Simulation summary

compound; space group; functional; result
perovskite ScCeO3; -; PBE; volume of the unit cell (Z = 4) 266.0 Å³
Ga2Cu3Y2; C2/m, No. 12; r²SCAN; "cell volume V 249.4 Å³; number of formula units Z 2"
ordered YIn0.5Ga0.5Al2; P4/mmm, No. 123; MACE-MPA-0 (machine-learned potential); "conventional cell volume 162.9 Å³; number of atoms in the cell 8"
HfAs2O6F2; P-3m1; HSE06+D3; volume of the conventional unit cell (11 atoms) 168.6 Å³
ZnTe; F-43m, No. 216; r²SCAN; volume of the unit cell (Z = 4) 228.9 Å³
Th2SiP6O21; P21/m, No. 11; PBE0; "volume of the conventional unit cell 932.4 Å³; number of formula units Z 2"
NiHgCs2Cl6; I4/mmm, No. 139; r²SCAN+rVV10; unit cell volume (20 atoms) 551.0 Å³
Fe8NbZr2Sc; P-4m2, No. 115; r²SCAN+rVV10; "unit cell volume 172.1 Å³; number of atoms in the cell 12"
ZnRuZr; P-62m, No. 189; PET-OMat-S (machine-learned potential); "cell volume 152.3 Å³; number of atoms in the cell 9"
B1-MoN; Fm-3m; PBE; "unit cell volume 81.62 Å³; number of atoms in the cell 8; volume per atom 10.20 Å³"
SeO2; P1, No. 1; r²SCAN+D3(BJ); "conventional cell volume 94.25 Å³; number of formula units Z 2"
ordered Ag2Cd0.5Hg0.5Br4; Amm2, No. 38; revTPSS; "unit cell volume 957.2 Å³; number of atoms in the cell 28"
WCrYO6; P312, No. 149; r²SCAN; unit-cell volume (Z = 1) 109.3 Å³
HfLu2H2O4; Imm2, No. 44; r²SCAN; "unit-cell volume (Z = 2) 203.2 Å³; volume per atom 11.29 Å³"
CuGd2O4; P21/c, No. 14; r²SCAN; "cell volume 180.9 Å³; number of formula units Z 2"
Cu5Y6Si7; P-62m, No. 189; PBEsol; "conventional cell volume 327.4 Å³; number of atoms in the cell 18"